Computed values

Crystal & Space group & Theory & Result \\
\hline
Co$_3$S$_8$ & R$\bar{3}$, rhombohedral & DFT-r2SCAN & Co-3d N(E$_F$) per eV per Co atom 0.37; S-3p N(E$_F$) per eV per S atom 0.096 \\
Eu$_2$Cu$_6$P$_5$ & I4/mmm, tetragonal & DFT-r2SCAN & Eu-5d N(E$_F$) per eV per Eu atom 0.15; Eu-4f N(E$_F$) per eV per Eu atom 0.47; Cu-3d N(E$_F$) per eV per Cu atom 0.080; P-3p N(E$_F$) per eV per P atom 0.20 \\
Y4Rh3Bi8 & P-4m2 & r2SCAN+rVV10 & Y-4d N(E$_F$) per eV per Y atom 0.57; Rh-4d N(E$_F$) per eV per Rh atom 0.86; Bi-6s N(E$_F$) per eV per Bi atom 0.028; Bi-6p N(E$_F$) per eV per Bi atom 0.46 \\
La$_8$Ga$_2$Al & C2/m, monoclinic & DFT-r2SCAN & La-5d N(E$_F$) per eV per La atom 0.80; La-4f N(E$_F$) per eV per La atom 0.094; Ga-4s N(E$_F$) per eV per Ga atom 0.016; Ga-4p N(E$_F$) per eV per Ga atom 0.24; Al-3p N(E$_F$) per eV per Al atom 0.27 \\
KMnZrSe$_3$ & Cmcm, orthorhombic & r2SCAN+rVV10 & Mn-3d N(E$_F$) per eV per Mn atom 0.34; Zr-4d N(E$_F$) per eV per Zr atom 1.03; Se-4p N(E$_F$) per eV per Se atom 0.063 \\
Mg$_2$Pd$_5$Cu & Pbam, orthorhombic & DFT-r2SCAN & Pd-4d N(E$_F$) per eV per Pd atom 0.38; Cu-3d N(E$_F$) per eV per Cu atom 0.27 \\
CrPdP & P$\bar{6}$2m, hexagonal & DFT-r2SCAN & Cr-3d N(E$_F$) per eV per Cr atom 0.24; Pd-4d N(E$_F$) per eV per Pd atom 0.13; P-3p N(E$_F$) per eV per P atom 0.16 \\
Mo5Rh6Pd & Immm & DFT-r2SCAN & Mo-4d N(E$_F$) per eV per Mo atom 0.69; Rh-4d N(E$_F$) per eV per Rh atom 0.43; Pd-4d N(E$_F$) per eV per Pd atom 0.44 \\
Ca$_2$MgIn$_6$ & P6/mmm, hexagonal & DFT-r2SCAN & Ca-3d N(E$_F$) per eV per Ca atom 0.37; In-5s N(E$_F$) per eV per In atom 0.080; In-5p N(E$_F$) per eV per In atom 0.34 \\
MgRh2In2 & Imma & DFT-r2SCAN & Rh-4d N(E$_F$) per eV per Rh atom 0.31; In-5s N(E$_F$) per eV per In atom 0.037; In-5p N(E$_F$) per eV per In atom 0.26 \\
La2Ir4GeSb3 & P-4m2 & DFT-r2SCAN & Sb-5p N(E$_F$) per eV per Sb atom 0.30 \\
Ag$_7$Au$_2$In$_2$Sn & Imm2, orthorhombic & DFT-r2SCAN & Ag-4d N(E$_F$) per eV per Ag atom 0.044; Au-5d N(E$_F$) per eV per Au atom 0.065; In-5s N(E$_F$) per eV per In atom 0.11; In-5p N(E$_F$) per eV per In atom 0.45; Sn-5s N(E$_F$) per eV per Sn atom 0.060; Sn-5p N(E$_F$) per eV per Sn atom 0.46 \\
CuAu2Br6 & P21/c & r2SCAN+rVV10 & Cu-3d N(E$_F$) per eV per Cu atom 0.065; Au-5d N(E$_F$) per eV per Au atom 0.071; Br-4p N(E$_F$) per eV per Br atom 0.056 \\
YCo2Al2 & I4/mmm & DFT-r2SCAN & Y-4d N(E$_F$) per eV per Y atom 0.17; Co-3d N(E$_F$) per eV per Co atom 0.21; Al-3p N(E$_F$) per eV per Al atom 0.11 \\
MgAuAl & P$\bar{6}$2m, hexagonal & DFT-r2SCAN & Au-5d N(E$_F$) per eV per Au atom 0.085; Al-3p N(E$_F$) per eV per Al atom 0.54 \\
Au$_5$Zn$_2$Al & Pbam, orthorhombic & DFT-r2SCAN & Au-5d N(E$_F$) per eV per Au atom 0.069; Zn-3d N(E$_F$) per eV per Zn atom 0.005; Al-3p N(E$_F$) per eV per Al atom 0.34 \\
Sc$_4$Pt$_3$Cu & Pm, monoclinic & DFT-r2SCAN & Sc-3d N(E$_F$) per eV per Sc atom 0.72; Pt-5d N(E$_F$) per eV per Pt atom 0.11; Cu-3d N(E$_F$) per eV per Cu atom 0.064 \\
Hf$_4$NbC$_4$ & I4/m, tetragonal & DFT-r2SCAN & Hf-5d N(E$_F$) per eV per Hf atom 0.45; Nb-4d N(E$_F$) per eV per Nb atom 1.60; C-2p N(E$_F$) per eV per C atom 0.14 \\
Sr$_3$MgIr$_8$ & R3m, rhombohedral & DFT-r2SCAN & Sr-4d N(E$_F$) per eV per Sr atom 0.086; Ir-5d N(E$_F$) per eV per Ir atom 1.02 \\
V$_3$W$_3$Si$_2$ & R32, rhombohedral & DFT-r2SCAN & V-3d N(E$_F$) per eV per V atom 0.58; W-5d N(E$_F$) per eV per W atom 0.31; Si-3p N(E$_F$) per eV per Si atom 0.062 \\
Pr$_3$PtI$_3$ & I4$_1$32, cubic & r2SCAN+rVV10 & Pr-5d N(E$_F$) per eV per Pr atom 1.01; Pt-5d N(E$_F$) per eV per Pt atom 0.097; I-5p N(E$_F$) per eV per I atom 0.040 \\
B20 FeGe & - & DFT-r2SCAN & Fe-3d N(E$_F$) per eV per Fe atom 0.48; Ge-4s N(E$_F$) per eV per Ge atom 0.016; Ge-4p N(E$_F$) per eV per Ge atom 0.084 \\
MoFeRuZn & F$\bar{4}$3m, cubic & DFT-r2SCAN & Mo-4d N(E$_F$) per eV per Mo atom 0.42; Fe-3d N(E$_F$) per eV per Fe atom 1.39; Ru-4d N(E$_F$) per eV per Ru atom 0.68; Zn-3d N(E$_F$) per eV per Zn atom 0.022 \\
LaPdPtSi$_2$ & P4/nmm, tetragonal & DFT-r2SCAN & La-5d N(E$_F$) per eV per La atom 0.67; La-4f N(E$_F$) per eV per La atom 0.084; Pd-4d N(E$_F$) per eV per Pd atom 0.34; Pt-5d N(E$_F$) per eV per Pt atom 0.18; Si-3p N(E$_F$) per eV per Si atom 0.41 \\